Calculated properties

According to HSE06+D3, brucite Mg(OH)2 (P-3m1, No. 164) has a conventional cell volume of 38.60 Å³ and a number of atoms in the cell of 5.